Computed values

Formula	Space group	Case	Theory	Band gap by G0W0 from r2SCAN [eV]	Least direct gap within one spin by G0W0 from r2SCAN [eV]	Splitting of the conduction edge between the spins by G0W0 from r2SCAN [eV]	Splitting of the valence edge between the spins by G0W0 from r2SCAN [eV]
Cu2In2O5	P21212	start: r²SCAN	G₀W₀@r2SCAN	1.97	2.32	0.00	0.00